Q: What does PBE0 give for a defect pair of a B atom occupying a Si lattice site and a missing O atom in α-quartz silicon dioxide?
A: The E_bind (positive = bound) for (B_Si–v_O) (q = +1) formed from B_Si (q = -1) + v_O (q = +2) is 4.80 eV, the E_bind (positive = bound) for (B_Si–v_O) (q = 0) formed from B_Si (q = 0) + v_O (q = 0) is 3.18 eV and the E_bind (positive = bound) for (B_Si–v_O) (q = -1) formed from B_Si (q = -1) + v_O (q = 0) is -0.16 eV.

Q: What does HISS give for the (11-20) facet of rhombohedral AlAsInSb (R3m, #160) (6.5 Å slab)?
A: The surface electron affinity χ is 4.57 eV.